DFT results

Crystal  Symmetry  Method  Result
PtGaGe  F-43m  r²SCAN  unscreened plasma energy of free electrons 6.96 eV; lowest plasmon 15.60 eV; plasmonic quality −ε1/ε2 at 633 nm 0.40; sunlight absorbed by an opaque piece 35 %; daylight through a 10 nm film 30 %; mean interband ε2 from 800 to 2500 nm 19
TiW2Cr  F-43m  r²SCAN  unscreened plasma energy of free electrons 5.26 eV; lowest plasmon 10.60 eV; sunlight absorbed by an opaque piece 38 %; daylight through a 10 nm film 16 %; mean interband ε2 from 800 to 2500 nm 40
tetragonal MgAgZn2  P4mm  r²SCAN  unscreened plasma energy of free electrons 7.31 eV; least unscreened plasma energy over polarisations 6.55 eV; lowest plasmon 10.82 eV; plasmonic quality −ε1/ε2 at 633 nm 0.83; sunlight absorbed by an opaque piece 21 %; daylight through a 10 nm film 12 %
Ta5CuS  F-43m  r²SCAN  unscreened plasma energy of free electrons 1.50 eV; lowest plasmon 21.47 eV; sunlight absorbed by an opaque piece 45 %; daylight through a 10 nm film 21 %; mean interband ε2 from 800 to 2500 nm 39
Sc4Ni2AlGe4  C2/m  r²SCAN  unscreened plasma energy of free electrons 2.23 eV; least unscreened plasma energy over polarisations 1.54 eV; lowest plasmon 16.72 eV; sunlight absorbed by an opaque piece 48 %; daylight through a 10 nm film 23 %; width of hyperbolic range 0.00 eV
monoclinic La2AgZn2  C2/m  r²SCAN  unscreened plasma energy of free electrons 2.46 eV; least unscreened plasma energy over polarisations 2.32 eV; lowest plasmon 11.58 eV; plasmonic quality −ε1/ε2 at 633 nm 0.58; sunlight absorbed by an opaque piece 36 %; daylight through a 10 nm film 29 %
tetragonal Ta4RhSi  P4/mcc  r²SCAN  unscreened plasma energy of free electrons 2.57 eV; least unscreened plasma energy over polarisations 2.34 eV; lowest plasmon 18.64 eV; sunlight absorbed by an opaque piece 42 %; daylight through a 10 nm film 19 %; width of hyperbolic range 0.00 eV
tetragonal ZrRu5Al4  P4/mmm  r²SCAN  unscreened plasma energy of free electrons 5.74 eV; least unscreened plasma energy over polarisations 4.32 eV; lowest plasmon 22.36 eV; sunlight absorbed by an opaque piece 41 %; daylight through a 10 nm film 35 %; width of hyperbolic range 0.00 eV
Mg8RhZn2  C2/m  r²SCAN  unscreened plasma energy of free electrons 5.68 eV; least unscreened plasma energy over polarisations 5.22 eV; lowest plasmon 11.83 eV; plasmonic quality −ε1/ε2 at 633 nm 0.70; sunlight absorbed by an opaque piece 25 %; daylight through a 10 nm film 18 %
monoclinic La3U2Tc4  C2/m  r²SCAN  unscreened plasma energy of free electrons 2.05 eV; least unscreened plasma energy over polarisations 1.71 eV; lowest plasmon 14.67 eV; plasmonic quality −ε1/ε2 at 633 nm 0.04; sunlight absorbed by an opaque piece 40 %; daylight through a 10 nm film 18 %
tetragonal NbSiP  I4/mmm  r²SCAN  unscreened plasma energy of free electrons 3.63 eV; least unscreened plasma energy over polarisations 3.33 eV; lowest plasmon 20.14 eV; sunlight absorbed by an opaque piece 49 %; daylight through a 10 nm film 28 %; width of hyperbolic range 0.00 eV
cubic VWMo2  Fm-3m  r²SCAN  unscreened plasma energy of free electrons 7.45 eV; lowest plasmon 10.86 eV; plasmonic quality −ε1/ε2 at 633 nm 0.04; sunlight absorbed by an opaque piece 35 %; daylight through a 10 nm film 17 %; mean interband ε2 from 800 to 2500 nm 32
cubic Zr6Cu16Al7  Fm-3m  r²SCAN  unscreened plasma energy of free electrons 2.06 eV; lowest plasmon 15.87 eV; plasmonic quality −ε1/ε2 at 633 nm 0.18; sunlight absorbed by an opaque piece 40 %; daylight through a 10 nm film 24 %; mean interband ε2 from 800 to 2500 nm 54
orthorhombic HfNTe  Pmmn  r2SCAN+rVV10  unscreened plasma energy of free electrons 4.79 eV; least unscreened plasma energy over polarisations 0.30 eV; lowest plasmon 2.68 eV; width of clear window above plasmon 0.28 eV; sunlight absorbed by an opaque piece 54 %
Ti4ZnGeN2  P-6m2  r²SCAN  unscreened plasma energy of free electrons 3.52 eV; least unscreened plasma energy over polarisations 1.74 eV; lowest plasmon 16.05 eV; plasmonic quality −ε1/ε2 at 633 nm 0.05; sunlight absorbed by an opaque piece 42 %; daylight through a 10 nm film 25 %
monoclinic Mg3Hf2TaN6  C2/m  r²SCAN  unscreened plasma energy of free electrons 3.45 eV; least unscreened plasma energy over polarisations 2.51 eV; lowest plasmon 1.54 eV; width of clear window above plasmon 1.48 eV; sunlight absorbed by an opaque piece 67 %; daylight through a 10 nm film 91 %
Hf4RhGa3  Pmm2  r²SCAN  unscreened plasma energy of free electrons 3.44 eV; least unscreened plasma energy over polarisations 2.12 eV; lowest plasmon 15.64 eV; plasmonic quality −ε1/ε2 at 633 nm 0.14; sunlight absorbed by an opaque piece 42 %; daylight through a 10 nm film 30 %
InVF2  R-3m  r2SCAN+U+rVV10  unscreened plasma energy of free electrons 5.91 eV; lowest plasmon 5.87 eV; plasmonic quality −ε1/ε2 at 633 nm 4.8; sunlight absorbed by an opaque piece 34 %; mean interband ε2 from 800 to 2500 nm 7.7
Mg4PdZn  I422  r²SCAN  unscreened plasma energy of free electrons 6.46 eV; least unscreened plasma energy over polarisations 6.06 eV; lowest plasmon 10.92 eV; plasmonic quality −ε1/ε2 at 633 nm 1.8; sunlight absorbed by an opaque piece 19 %; daylight through a 10 nm film 28 %
orthorhombic Ti5Si2As2  Cmce  r²SCAN  unscreened plasma energy of free electrons 1.92 eV; least unscreened plasma energy over polarisations 1.58 eV; lowest plasmon 19.36 eV; sunlight absorbed by an opaque piece 47 %; daylight through a 10 nm film 32 %; width of hyperbolic range 0.00 eV
orthorhombic Ca2Au3Ga2  Cmcm  r²SCAN  unscreened plasma energy of free electrons 3.94 eV; least unscreened plasma energy over polarisations 3.51 eV; lowest plasmon 11.96 eV; plasmonic quality −ε1/ε2 at 633 nm 0.61; sunlight absorbed by an opaque piece 36 %; daylight through a 10 nm film 34 %
tetragonal LaIr2Zn2B  P4/mmm  r²SCAN  unscreened plasma energy of free electrons 2.78 eV; least unscreened plasma energy over polarisations 2.66 eV; lowest plasmon 14.26 eV; sunlight absorbed by an opaque piece 51 %; daylight through a 10 nm film 31 %; width of hyperbolic range 0.00 eV
orthorhombic LaAuSi2  Cmcm  r²SCAN  unscreened plasma energy of free electrons 4.25 eV; least unscreened plasma energy over polarisations 3.87 eV; lowest plasmon 14.23 eV; sunlight absorbed by an opaque piece 42 %; daylight through a 10 nm film 21 %; width of hyperbolic range 0.00 eV
orthorhombic SrZn5  Pnma  r²SCAN  unscreened plasma energy of free electrons 3.78 eV; least unscreened plasma energy over polarisations 3.65 eV; lowest plasmon 11.42 eV; plasmonic quality −ε1/ε2 at 633 nm 0.07; sunlight absorbed by an opaque piece 37 %; daylight through a 10 nm film 17 %